Compound	Symmetry	Functional	Result
hexagonal NiTiGe	P-62m	r2SCAN+rVV10	conventional cell volume (9 atoms) 122.3 Å³; volume per atom 13.58 Å³
trigonal Al2Cr3TiC2	P3m1	DFT (PBEsol)	cell volume V 91.22 Å³; number of formula units Z 1; volume per atom 11.40 Å³